According to WC, BaSrCd2F8 [Cm] (remark: doubtful: the cell and its end members may not have kept one structure) has a mixing energy relative to BaCdF₄ and SrCdF₄ in the Cmc21 structure of 4.857 meV atom⁻¹.